Ca2PtGa6 (P-3m1) was studied in r2SCAN, where its unit cell volume (Z = 1) equals 169.8 Å³ and its volume per atom equals 18.87 Å³.
Within r²SCAN+rVV10, orthorhombic Mg1 O5 Ti2 (Cmcm, no. 63) is found to have a unit cell volume (32 atoms) of 415.0 Å³.
W3Ni (Pm-3m) was studied in PET-OMat-S (machine-learned potential), where its unit cell volume equals 59.51 Å³ and its number of formula units Z equals 1.
Within r2SCAN, hexagonal Be2 Hf1 N2 (P63/mmc, no. 194) is found to have a unit cell volume (10 atoms) of 84.50 Å³ and a volume per atom of 8.450 Å³.
Within PBE, Th3Pd3Hg (R-3) is found to have a unit cell volume (hexagonal axes) of 1018 Å³ and a number of formula units Z of 6.
Within PBE+D3(BJ), tetragonal ordered AlP0.25As0.75 (I-42m, no. 121) is found to have a unit cell volume of 354.5 Å³, a number of atoms in the cell of 16 and a volume per atom of 22.16 Å³.
tetragonal Br5 Fr3 Sn1 (P4/mmm, no. 123) was studied in r²SCAN+rVV10, where its unit cell volume equals 415.8 Å³, its number of atoms in the cell equals 9 and its volume per atom equals 46.20 Å³.
Within r2SCAN, calcite-type AlBO3 (R-3c) is found to have a unit cell volume (hexagonal axes) of 237.1 Å³ and a number of atoms in the cell of 30.
Within r2SCAN, rhombohedral Co17 La2 (R-3m, no. 166) is found to have a unit cell volume (hexagonal axes, 57 atoms) of 750.7 Å³.
Within r2SCAN, orthorhombic Ag1 Bi1 Zr6 (Fmmm, no. 69) is found to have a unit cell volume of 720.3 Å³ and a number of atoms in the cell of 32.
Within PET-OMat-S (machine-learned potential), monoclinic As1 Cu2 Ge4 Sb5 (Cm, no. 8) is found to have a unit cell volume of 664.5 Å³ and a number of atoms in the cell of 24.
rhombohedral Al1 As1 Ga1 N1 (R3m, no. 160) was studied in PET-OMat-S (machine-learned potential), where its unit cell volume (hexagonal axes, 12 atoms) equals 229.9 Å³.
Within PET-MAD-S 1.6 (machine-learned potential), orthorhombic ordered Mg0.5Cd0.5 (Amm2, no. 38) is found to have a unit cell volume of 251.1 Å³ and a number of atoms in the cell of 12.
Within r2SCAN, monoclinic Cu3 Li2 Na1 O6 (C2/m, no. 12) is found to have a unit cell volume of 239.0 Å³ and a number of formula units Z of 2.
tetragonal N3 Ti2 Zr1 (I4/mmm, no. 139) was studied in PET-OMAD-S (machine-learned potential), where its unit cell volume (12 atoms) equals 123.0 Å³ and its volume per atom equals 10.25 Å³.
Within PBEsol, monoclinic Al1 K2 Lu1 O4 (P2/m, no. 10) is found to have a unit cell volume of 105.2 Å³ and a number of formula units Z of 1.